DFT results

* Zr3NiRh2Al3 [P-62m]: r2SCAN energy above the ground-state hull 0.0 meV/atom, atomisation energy per atom 5.66 eV/atom, DOS at the Fermi level 0.49 per eV per atom, bare linear specific-heat coefficient γb 10.44 mJ/(mol K²), crystallographic density Dx 6.84 g/cm^3
* EuN2Pu [R-3m]: r2SCAN energy above the ground-state hull 0.0 meV/atom, atomisation energy per atom 5.21 eV/atom, DOS at the Fermi level 0.88 per eV per atom, bare linear specific-heat coefficient γb 8.28 mJ/(mol K²), crystallographic density Dx 11.16 g/cm^3, formation energy with SOC -1.508 eV/atom
* Ba3CaPd [Pm-3m]: r2SCAN energy above the ground-state hull 58 meV/atom, atomisation energy per atom 2.71 eV/atom, DOS at the Fermi level 0.68 per eV per atom, bare linear specific-heat coefficient γb 8.00 mJ/(mol K²), crystallographic density Dx 3.66 g/cm^3
* AgIrZn2 [P4/mmm]: r2SCAN energy above the ground-state hull 56 meV/atom, atomisation energy per atom 3.40 eV/atom, DOS at the Fermi level 0.25 per eV per atom, bare linear specific-heat coefficient γb 2.40 mJ/(mol K²), crystallographic density Dx 12.53 g/cm^3, formation energy with SOC -0.155 eV/atom